Computed values

At the r²SCAN level, K3NpO4(O2)2 [P21/c] shows a volume per atom of 17 Å³ per atom.
According to r²SCAN, Ga2Zr5Sb2 [Cmce] has a volume per atom of 22 Å³ per atom.
At the r²SCAN+rVV10 shifted to the HSE06 gap level, 2H-VSe2 [P63/mmc] shows a long-wavelength refractive index of 3.92, a high-frequency dielectric constant ε∞ of 15.4, a n(589 nm) of 3.94, a long-wavelength Δn of 0.717, a Δn at 589 nm of 0.840 and a threshold energy for direct absorption of 1 per micrometer of 0.89 eV.
At the r²SCAN+rVV10 level, Sb2B4O12C2 [P-1] shows a net magnetization of 0.0 Bohr magnetons per atom.
At the r²SCAN level, a neutral S vacancy in GaMo4S8 [F-43m] (site 16e at 0.14 0.14 0.14, S-rich) shows a formation energy before relaxation of 3.77 eV and a ΔM_tot of 0.0 μB.
According to r²SCAN, ZnIr2MgSc4 [R-3m] has a dip position in the reflection spectrum of 530 nm and a reflectance at the local minimum of the reflection spectrum of 37 %.
At the r²SCAN level, TiFe2B4 [Immm] shows a normalized volume derivative of the magnetic moment, (V/M)(dM/dV) of 2.14 and a K of 205 GPa.
According to r²SCAN+rVV10, cubic magnesium oxide (100) deposited on cubic aluminum antimonide (110) has a separation work of 0.44 J m-2, a closest atomic contact across the interface of 1.82 angstrom and an interfacial dipole shift of -2.10 eV.
At the r²SCAN with HSE06 band edges level, interstitial Y in Y7LaO12 [C2/c] (remark: further charges may be stable) shows a ZPL (h⁺ capture at q = +2) of 3.89 eV, a luminescence band maximum for radiative capture of a hole by the defect with charge +2 of 3.20 eV and a spectral width of the emission at T = 300 K (h⁺ capture, initial q = +2) of 0.52 eV.
According to HSE06, NiLa4O8 [Cmmm] has a heat of formation of -2.9 eV atom⁻¹.
According to r²SCAN, Rh5W3 [Amm2] has a CIELAB lightness L* of 83, a CIELAB a* (+ red, − green) of 0.00, a CIELAB b* of -1 and a CIELAB chroma C* of 1.
At the r²SCAN level, Al4MnCr [P4/mmm] shows an optical absorption per unit volume of a small spherical particle in water between 400 and 700 nm of 9.0 μm²/μm³ and an optical absorption per unit volume of a small spherical particle in water between 700 and 1350 nm of 5.3 μm²/μm³.